Computed values

Ni2Ru7 (space group Immm) | r2SCAN meta-GGA | unit cell volume: 233.2 Å³ | number of atoms in the cell: 18
AlO(OH) (space group Pmn21) | vdW-DF-cx | cell volume V: 56.80 Å³ | number of atoms in the cell: 8 | volume per atom: 7.100 Å³